First-principles data

formula	space group	theory	result
bismuth cobalt selenide (BiCoSe)	P213, #198	r2SCAN	mean Bader charge (Bi) 0.47 e; mean Bader charge (Co) 0.17 e; mean Bader charge (Se) -0.65 e
Cr(HSeO3)(SeO3)·2H2O	Pc	r²SCAN+U+rVV10	mean Bader charge (Cr) 1.94 e; mean Bader charge (H) 0.65 e; mean Bader charge (Se) 2.10 e; mean Bader charge (O) -1.17 e
Mg-Zr-Pt compound Mg2ZrPt9	P4/mmm, #123	r2SCAN	mean Bader charge (Mg) 1.66 e; mean Bader charge (Zr) 1.95 e; mean Bader charge (Pt) -0.59 e
AuScS2	C2/c	r2SCAN	mean Bader charge (Au) 0.20 e; mean Bader charge (Sc) 1.88 e; mean Bader charge (S) -1.04 e
cesium thallium chloride (CsTl4Cl5)	Immm, #71	r²SCAN+rVV10	mean Bader charge (Cs) 0.85 e; mean Bader charge (Tl) 0.73 e; mean Bader charge (Cl) -0.75 e
hafnium molybdenum antimonide (Hf2MoSb)	P4/mmm, #123	r2SCAN	mean Bader charge (Hf) 1.09 e; mean Bader charge (Mo) -0.94 e; mean Bader charge (Sb) -1.24 e
Sr2BiSnS5	Cmc21	r²SCAN+rVV10	mean Bader charge (Sr) 1.57 e; mean Bader charge (Bi) 1.26 e; mean Bader charge (Sn) 1.28 e; mean Bader charge (S) -1.14 e
Ca2CoB10	Pbam	r2SCAN	mean Bader charge (Ca) 1.51 e; mean Bader charge (Co) 0.16 e; mean Bader charge (B) -0.32 e
Hf-Cu-Al compound Hf2CuAl3	Cm, #8	r2SCAN	mean Bader charge (Hf) 1.16 e; mean Bader charge (Cu) -1.80 e; mean Bader charge (Al) -0.17 e
Ta-Pd-Pt compound Ta2PdPt9	P4/mmm, #123	r2SCAN	mean Bader charge (Ta) 1.87 e; mean Bader charge (Pd) 0.07 e; mean Bader charge (Pt) -0.42 e
Cu2RhSe2S	C2/m, #12	r2SCAN	mean Bader charge (Cu) 0.47 e; mean Bader charge (Rh) 0.43 e; mean Bader charge (Se) -0.42 e; mean Bader charge (S) -0.53 e
Ta3W5	P4/mmm	r2SCAN	mean Bader charge (Ta) 0.73 e; mean Bader charge (W) -0.44 e
Ti-V-Zn compound Ti4VZn5	Pmmm, #47	r2SCAN	mean Bader charge (Ti) 1.00 e; mean Bader charge (V) 0.58 e; mean Bader charge (Zn) -0.92 e
sodium neptunium vanadium sulfide (Na3NpV2S6)	C2/m, #12	r2SCAN	mean Bader charge (Na) 0.86 e; mean Bader charge (Np) 1.97 e; mean Bader charge (V) 1.47 e; mean Bader charge (S) -1.25 e
Sc5As2Se2	Cmce, #64	r2SCAN	mean Bader charge (Sc) 1.43 e; mean Bader charge (As) -1.94 e; mean Bader charge (Se) -1.64 e
CaNiSn4	Cmcm	r2SCAN	mean Bader charge (Ca) 1.35 e; mean Bader charge (Ni) -0.51 e; mean Bader charge (Sn) -0.21 e
TeSe2	P-3m1, #164	r²SCAN+rVV10	mean Bader charge (Te) 0.87 e; mean Bader charge (Se) -0.44 e
Ba2PdAu	P4/mmm	r2SCAN	mean Bader charge (Ba) 1.20 e; mean Bader charge (Pd) -1.23 e; mean Bader charge (Au) -1.16 e
Fe-Co-Al compound Fe6CoAl	P4/mmm, #123	r2SCAN	mean Bader charge (Fe) -0.18 e; mean Bader charge (Co) -0.21 e; mean Bader charge (Al) 1.32 e
gold indium antimonide (Au8In2Sb)	C2/m, #12	r2SCAN	mean Bader charge (Au) -0.29 e; mean Bader charge (In) 0.89 e; mean Bader charge (Sb) 0.57 e
Ba-Au-In compound Ba5AuIn4	P4/mmm, #123	r2SCAN	mean Bader charge (Ba) 1.13 e; mean Bader charge (Au) -1.27 e; mean Bader charge (In) -1.10 e
Sr2NiSbN	P4/mmm, #123	r2SCAN	mean Bader charge (Sr) 1.40 e; mean Bader charge (Ni) 0.15 e; mean Bader charge (Sb) -1.50 e; mean Bader charge (N) -1.45 e
Sc-Fe compound Sc2Fe	C2/m, #12	r2SCAN	mean Bader charge (Sc) 1.06 e; mean Bader charge (Fe) -2.12 e
Ca2Pd6B	Fm-3m	r2SCAN	mean Bader charge (Ca) 1.35 e; mean Bader charge (Pd) -0.48 e; mean Bader charge (B) 0.21 e
Pb(SeH)I	P63mc	r²SCAN+rVV10	mean Bader charge (Pb) 1.03 e; mean Bader charge (H) -0.02 e; mean Bader charge (Se) -0.44 e; mean Bader charge (I) -0.56 e
FeTi2O2(PO4)2	P21/c	r²SCAN+U	mean Bader charge (Fe) 1.55 e; mean Bader charge (Ti) 2.42 e; mean Bader charge (P) 3.91 e; mean Bader charge (O) -1.42 e
Cr-Mn-Ni compound CrMnNi14	P4/mmm, #123	r2SCAN	mean Bader charge (Cr) 0.81 e; mean Bader charge (Mn) 0.70 e; mean Bader charge (Ni) -0.11 e
Nb-Fe-Pd compound NbFe4Pd	F-43m, #216	r2SCAN	mean Bader charge (Nb) 1.16 e; mean Bader charge (Fe) -0.11 e; mean Bader charge (Pd) -0.72 e
IrPtGe4	I41/amd	r2SCAN	mean Bader charge (Ir) -1.03 e; mean Bader charge (Pt) -1.06 e; mean Bader charge (Ge) 0.52 e
barium ruthenium oxide (Ba3RuO6)	P21/c, #14	r2SCAN	mean Bader charge (Ba) 1.57 e; mean Bader charge (Ru) 2.27 e; mean Bader charge (O) -1.16 e
Na2RhO2F	P-3m1	r2SCAN	mean Bader charge (Na) 0.88 e; mean Bader charge (Rh) 1.27 e; mean Bader charge (O) -1.07 e; mean Bader charge (F) -0.89 e
Pd6GeBi2	Immm, #71	r2SCAN	mean Bader charge (Pd) -0.26 e; mean Bader charge (Ge) 0.53 e; mean Bader charge (Bi) 0.52 e